Simulation summary

r2SCAN, of the electrons alone run on Ga2S3 (space group C2, #5) finished: birefringence = 0.050, refractive index = 2.398; vs experiment: Ga2S3 (β, monoclinic, Cc): size of the birefringence 0.0239 (single crystal)
r2SCAN, of the electrons alone, at long wavelengths run on NbNS (space group P21/m) finished: birefringence = 1.333, refractive index = 3.447
r2SCAN, of the electrons alone, at long wavelengths run on Sn2SeBr2 (space group P21/m, #11) finished: birefringence = 0.272, refractive index = 2.829
r2SCAN, of the electrons alone, at long wavelengths run on Cs3Ge3SbCl12 (space group R3m, #160) finished: birefringence = 0.078, refractive index = 1.970
r2SCAN, of the electrons alone run on InBr (space group Cmcm, #63) finished: birefringence = 0.365, refractive index = 2.730
r2SCAN, of the electrons alone run on Li2IBr (space group P4mm, #99) finished: birefringence = 0.015, refractive index = 1.753
r2SCAN, of the electrons alone, at long wavelengths run on K2CuAs (space group Cmcm) finished: birefringence = 0.545, refractive index = 2.447
r2SCAN, of the electrons alone, at long wavelengths run on CdInGaSe4 (space group I-4) finished: birefringence = 0.075, refractive index = 2.611
r2SCAN, of the electrons alone, at long wavelengths run on KNa2BAs2 (space group I4/mmm) finished: birefringence = 0.618, refractive index = 2.141
r2SCAN, of the electrons alone, at long wavelengths run on BiBa2Br (space group R-3m, #166) finished: birefringence = 0.285, refractive index = 2.582